DFT results

| Compound | Symmetry | Theory | Remark | Result |
|---|---|---|---|---|
| CdSnSe2 | P-6m2 | rVV10 | - | volume of the unit cell (8 atoms) 276.6 Å³ |
| Y2Ti3O9 | P212121 | r2SCAN | - | volume of the conventional unit cell (56 atoms) 653.0 Å³ |
| CsCl-type MgPd | - | PBEsol | - | cell volume 31.01 Å³; number of formula units Z 1 |
| NaLiRu2O4 | Fdd2 | PBEsol | - | cell volume (64 atoms) 587.0 Å³ |
| Cs2NaMnClF5 | I4mm | PET-OMat-S+D3(BJ) (machine-learned potential) | - | cell volume V (20 atoms) 396.0 Å³ |
| BaAgBr3 | Pnma | HSEsol | - | unit cell volume 601.4 Å³; number of atoms in the cell 20; volume per atom 30.07 Å³ |
| In4PAsSb2 | P-4m2 | r2SCAN | - | cell volume V 248.2 Å³; number of formula units Z 1 |
| CuSe | P4/nmm | rev-vdW-DF2 | doubtful | conventional cell volume 75.48 Å³; number of formula units Z 2 |